Calculated properties

[r²SCAN+U] Sr7Mn4O13 (P21/c): distance between the nearest manganese and oxygen atoms = 1.85 angstrom, distance between the nearest strontium and oxygen atoms = 2.41 angstrom
[HSE06 + spin-orbit coupling] TiCu₂Te₃ (No. 12), electrons in the conduction band: thermopower S with 1e+18 carriers/cm³ at 900 K = 38 μV/K, thermopower S with 1e+19 carriers/cm³ at 900 K = -29 μV/K, thermopower S with 1e+20 carriers/cm³ at 900 K = -224 μV/K, thermopower S with 1e+21 carriers/cm³ at 900 K = -82 μV/K
[r²SCAN with HSE06 band edges] pyrite-type PtP₂, N_P, growth conditions most conducive to defect formation: ΔHf (EF = E_VBM + Eg/2) = 2.41 eV
[r2SCAN] Sn₈CoCa₄ (No. 25): volume-specific absorption cross-section σ_abs/V of a small sphere in H₂O (400–700 nm) = 19 μm²/μm³, volume-specific absorption cross-section σ_abs/V of a small sphere in H₂O (700–1350 nm) = 3.9 μm²/μm³
[HSE06 + spin-orbit coupling] chalcopyrite CdSnP2 (I-42d): Seebeck coefficient S (undoped, DOS scattering, 900 K) = -684 μV/K
[r²SCAN+rVV10] P3̄m1 Ba₅Nb₄O₁₅(0001) covered by P4/nmm LaOCl(001): ideal work of separation = 0.270 J/m^2, shortest distance across the interface = 3.24 angstrom, potential step due to the interface dipole = 0.287 eV
[revM06] C₄H₂₀B₄Cl₂N₂O₆ (No. 2): calculated minimum direct band gap = 7.400 eV
[r2SCAN] Pd₃Ca₂O₈ (No. 166), at T = 300 K: a-axis phonon thermal conductivity κph = 31 W/mK, LTC along the b-axis = 31 W/mK, lattice thermal conductivity κl in the c direction = 18 W/mK